| compound | symmetry | functional | result |
|---|---|---|---|
| YMgPd<sub>2</sub> | Fm-3m | r²SCAN | cell volume V (16 atoms) 303.0 Å³ |
| Hf<sub>2</sub>TiS<sub>6</sub> | C2/m | r2SCAN+D3(BJ) | unit cell volume (Z = 2) 383.7 Å³ |
| Sc<sub>2</sub>BiO<sub>2</sub> | I4/mmm | MACE-MPA-0 (machine-learned potential) | unit cell volume 172.9 Å³; number of atoms in the cell 10; volume per atom 17.29 Å³ |
| Sc<sub>2</sub>Sb<sub>2</sub>Se<sub>3</sub>Te<sub>3</sub> | Cm | rev-vdW-DF2 | volume of the unit cell 578.9 Å³; number of formula units Z 2; volume per atom 28.95 Å³ |
| Li2TiTeO6 | R3 | GGA-PBEsol | conventional cell volume (hexagonal axes, Z = 3) 321.6 Å³; volume per atom 10.72 Å³ |
| Y<sub>2</sub>ScAlO<sub>6</sub> | I4/m | GGA-PBEsol | unit cell volume 221.0 Å³; number of atoms in the cell 20; volume per atom 11.05 Å³ |
| bismuth oxyselenide | I4/mmm | PBE+D3 | conventional cell volume (Z = 2) 191.0 Å³ |
| CaCuPuSe3 | Cmcm | r²SCAN | volume of the conventional unit cell 580.8 Å³; number of formula units Z 4 |